Task: estimate the vdW-DF-cx result for Rb4AuBr3 (Cmmm, no. 65) (remark: doubtful).
Answer: direction-averaged hole mass mh (harmonic mean) 3.711 mₑ

Task: estimate the DFT (r2SCAN) result for La2CuPtO6 (P2_1/c, no. 14).
Answer: valence band effective density of states Nv at 300 K 1.7e+20 per cm³, separation of the two highest valence bands in the VBM spin channel 0.00 eV and energy spacing ΔE between the α- and β-spin valence-band tops 0.25 eV

Task: estimate the DFT (r2SCAN) result for CuInAl (P4/nmm, no. 129).
Answer: average Bader volume of Cu 22.1 Å^3, average Bader volume of In 21.5 Å^3 and average Bader volume of Al 10.7 Å^3

Task: estimate the DFT (r2SCAN) result for K2NaAgF4 (P2/m).
Answer: hole mass along an axis tilted 4° from [10−1] 8.6 mₑ and hole effective mass along [010] 16 mₑ

Q: What does hybrid DFT (HSE06) give for a (001)-oriented surface of In2AlSb3 (I-4m2, no. 119) (top layer half a layer of In, then Sb and Al, from the bulk band edges)?
A: The surface electron affinity (EA) is 3.69 eV.

Q: What does r2SCANh give for PdTi3Sn12O32 (Fmmm, no. 69)?
A: The calculated band-gap energy (incl. SOC) is 2.91 eV, the D_calc is 6.54 g cm⁻³ and the E_compound − E_competing phases is 27 meV/atom.

Task: estimate the DFT (r2SCAN) result for LaBeH5 (Imm2) (remark: has imaginary modes; may be too low, without LO-TO splitting).
Answer: maximum phonon frequency 1559 cm^-1

Q: What does DFT (LDA) give for Sr2MnO2Cl2 (I4/mmm, no. 139)?
A: The density of states within about 0.2 eV of the Fermi energy is 0.339 states/eV per atom, the spin polarisation near the Fermi level is -73.54 % and the maximum local spin moment is 3.830 μB.

Q: What does DFT (r2SCAN) give for ZrRhGa (Pnma, no. 62)?
A: The unscreened Drude ħω_p is 2.84 eV, the smallest principal Drude plasma energy ħω_p is 2.72 eV, the lowest plasmon energy is 16.88 eV, the solar absorptivity of the opaque material is 45 %, the daylight transmittance of a 10 nm film is 23 % and the energy width ΔE of the hyperbolic window is 0.00 eV.

Task: estimate the hybrid DFT (HSE06) result for FeGa2TeO8 (Cmmm, no. 65).
Answer: calculated direct band gap 0.75 eV

Task: estimate the DFT (r2SCAN) result for Ba3Zn4Sn4 (Immm, no. 71).
Answer: imaginary dielectric function ε2 (interband only) at 3 eV 13 and imaginary dielectric function ε2 (interband only) at 5 eV 5.9

Task: estimate the DFT (r2SCAN) result for Ag2SeO3 (P2_1/c, no. 14).
Answer: static dielectric constant κ 9.9

Q: What does AMSET without the carriers' screening of phonons (r2SCAN's bands fitted to HSE06's, with spin-orbit coupling) give for CdAs2 (Pna2_1, no. 33) (temperature: 300, bands: hse06, carriers: holes, doping: 19)?
A: The thermoelectric power from AMSET for 10¹⁹ holes/cm³ at 300 K is 391 uV/K, the peak thermoelectric power factor (PF) for holes calculated with AMSET at 300 K is 26.5 μW/(cm K²), the AMSET best-axis power factor S²σ at optimal hole doping at 300 K is 32.0 μW/(cm K²), the AMSET p-type PF_best/PF_worst at 300 K and the optimal doping for the best axis is 1.5 and the ZT_max (p-type, T = 300 K, κph assumed) is 0.59.

Task: estimate the DFT (r2SCAN) result for Ca2Mg3Si4 (C2/m, no. 12) (remark: metallic, and in good metals electrons carry most of the heat).
Answer: B/G 1.68, speed of longitudinal sound waves 6.74 km/s, shear-wave speed cs 3.88 km/s, average speed of sound 4.31 km/s, characteristic Debye temperature Θ 462 K and lower limit of lattice thermal conductivity 1.0 W m⁻¹ K⁻¹

Task: estimate the dielectric-dependent PBE0 result for amorphous Nd2O3/GaN (remark: a learned potential made the glass; 4f levels left out).
Answer: calculated insulator bandgap Eg 4.953 eV

Q: What does HSE06+D3 give for C4H12Br4FeP (F-43m, no. 216) (+2% biaxial strain in the (001) plane)?
A: The mean atomic volume is 16.2 Å3/atom.